{"compound": "Pb10TeSSe8", "space_group": "P-1", "method": "hybrid DFT (HSE06)", "mean distance from Te to its 6 nearest neighbours [Å]": 3.185}